Simulation summary

formula	symmetry	system	theory	remark	result
trigonal MnBr₂	#164	-	PBE0	in its own antiferromagnetic order	net spin moment 0.00 μ_B/atom
HfIr2Pt	P4/mmm	-	r2SCAN meta-GGA	-	⟨ε_2^inter⟩ (800–2500 nm) 25
monoclinic GeI₄	#15	-	HSE06+BSE	-	E_b^exc of the direct-exciton ground state 1.370 eV; E_opt (first bright exciton) 2.118 eV
rhombohedral BaCa₂V₂O₈ (0001) surface	#148	Ca-terminated, with 3 O beneath	r2SCAN meta-GGA	-	specific surface energy 0.68 J/m²
tetragonal Pd₅InAl₂	#139	-	r2SCAN meta-GGA	-	ħω_p 6.05 eV; Fermi-surface rms average of v_F 7.83 ×10⁵ m/s; electrical resistivity times electron MFP 11.2 ×10⁻¹⁶ Ω m²; plasma frequency along the direction where it is lowest 5.68 eV; highest plasma frequency ω_p in any direction 6.74 eV; ρ_0λ along the best axis 9.40 ×10⁻¹⁶ Ω m²
hexagonal Hf₅Ge₃ (10-11) contact on α-BaCu₂S₂ (001)	-	-	r2SCAN+rVV10 with HSE06 band edges	this method failed a lab check: a barrier's change between two metals on one substrate	φ_Bn 1.49 eV; φ_Bp 0.54 eV
beta-ZnMoO₄	-	Rh replacing Mo, substitution level 1/4	SCAN+rVV10	doubtful: it includes the strain energy of another functional's geometry	ΔE_sub 6.96 eV
hexagonal Gd2O3	P-3m1	-	r2SCAN shifted to the HSE06 gap	-	E_onset (direct absorption, α = 1/μm) 5.91 eV; calculated offset of the absorption onset above the band gap 0.33 eV; E_onset (direct absorption, α = 10/μm) 6.09 eV; α_dir(589 nm) 0.00 per μm; theoretical maximum power conversion efficiency of a 0.5 μm thick solar cell from direct absorption 0.0 %
monoclinic SrLaMnTiO₆	#7	-	r2SCAN+U	-	mean Mn spin magnetic moment including the spin polarization it induces 4 Bohr magnetons
hexagonal TaB₂ (10-11) grown on hexagonal CrSi₂ (10-10)	-	-	r2SCAN+rVV10	-	shortest nearest-neighbour distance across the interface 2.06 angstrom
hexagonal ZrAuGa (11-20) surface	#187	8.7 Å thin film	r2SCAN meta-GGA	-	DOS within ~0.2 eV of E_F 0.669 states/eV per atom
monoclinic Ca₂P₂S₆	#14	Se replacing S, Wyckoff 4e, fractional coordinates (0.27, 0.69, 0.95), defect formation energy minimized over allowed chemical potentials	r2SCAN with HSE06 band edges	further charges may be stable	defect formation energy with E_F halfway between the VBM and CBM 0.01 eV
orthorhombic NbW₂MoC₄	#35	-	r2SCAN meta-GGA	-	electrical resistivity at 300 K 18.5 uOhm cm
cubic LaIr₂	#227	at the lattice parameters of NdIr₂	PBEsol+SOC	-	DOS within ~0.2 eV of E_F 0.654 states/eV per atom
TiPd5Al	P4/mmm	-	r2SCAN meta-GGA	-	Ti 3d orbital occupancy per atom 2.6; band center ε_3d − E_F of occupied Ti states -2.41 eV; Pd 4d orbital occupancy per atom 9.3; band center ε_4d − E_F of occupied Pd states -3.10 eV; Al 3p orbital occupancy per atom 2.1; band center ε_3p − E_F of occupied Al states -3.15 eV
NaClF2	R-3m	-	rSCAN	doubtful: it includes the strain energy of another functional's geometry	ΔE_f -1.72 eV per atom